Simulation summary

## KNbO3 (P-1)
DFT-r2SCAN results
cell volume V (20 atoms): 324.0 Å³

## MgZnSe2 (R-3m)
PET-MAD-S 1.6 (machine-learned potential) results
cell volume V (hexagonal axes): 237.0 Å³
number of formula units Z: 3
volume per atom: 19.75 Å³

## Pd2Al (Cmc21)
DFT-r2SCAN results
cell volume V: 179.7 Å³
number of atoms in the cell: 12

## Zr2SiGe (Pmmm)
LAK results
cell volume V (4 atoms): 77.53 Å³

## SrAgSn (P6_3/mmc)
DFT-PBEsol results
cell volume V (6 atoms): 159.5 Å³
volume per atom: 26.58 Å³

## BaIr2Ge2 (I4/mmm)
r²SCAN+rVV10 results
cell volume V (Z = 2): 209.1 Å³

## Li2Ga2SeS3 (Cm)
PET-OMAD-S (machine-learned potential) results
cell volume V: 325.7 Å³
number of formula units Z: 2

## CdZnO2 (R-3m)
DFT-PBE results
cell volume V (hexagonal axes, 12 atoms): 142.0 Å³

## Ta2O5 (Pbam)
SevenNet-0+D3(BJ) (machine-learned potential) results
remark: doubtful: it relaxed to a cell whose proportions differ from the given one's by over 8%
cell volume V: 233.4 Å³
number of formula units Z: 2
volume per atom: 16.67 Å³

## Cs2TaBiS6 (Fm-3m)
DFT-PBE results
cell volume V: 1149 Å³
number of formula units Z: 4

## Mg3ZrIr4 (P4/mmm)
DFT-PBEsol results
cell volume V: 122.4 Å³
number of formula units Z: 1
volume per atom: 15.30 Å³

## PtPd6Cu (Fm-3m)
DFT-PBEsol results
cell volume V (Z = 4): 456.1 Å³

## Tl2CdGeS4 (I-42m)
DFT-r2SCAN results
cell volume V: 403.3 Å³
number of atoms in the cell: 16

## Ti4FeNi (Cmmm)
DFT-PBEsol results
cell volume V (Z = 2): 166.6 Å³

## In3GaTeSe3 (Pm)
optB88-vdW results
cell volume V: 226.0 Å³
number of formula units Z: 1

## TiVWGe6 (P2)
DFT-PBE results
cell volume V (Z = 1): 138.8 Å³
volume per atom: 15.42 Å³

## CeIn3 (Pm-3m)
r²SCAN+rVV10 results
cell volume V: 101.6 Å³
number of atoms in the cell: 4

## C11H9BrN2O2 (P-1)
r²SCAN+rVV10 results
cell volume V (Z = 2): 522.0 Å³

## CsCNS (Pnma)
DFT-PBEsol results
cell volume V (Z = 4): 421.7 Å³

## Hf2GeN4 (I-42d)
PET-OMAD-S+D3(BJ) (machine-learned potential) results
cell volume V: 342.8 Å³
number of atoms in the cell: 28

## BaAgO2 (P4/mmm)
DFT-PBEsol results
cell volume V (Z = 1): 65.12 Å³

## Ca2Pd4SiGeP2 (Amm2)
DFT-PBEsol results
cell volume V: 338.9 Å³
number of formula units Z: 2

## HfNbFe (Imma)
SG4 results
cell volume V (12 atoms): 194.1 Å³

## Pt3AlO2 (R-3m)
DFT-r2SCAN results
cell volume V (hexagonal axes): 433.1 Å³
number of formula units Z: 6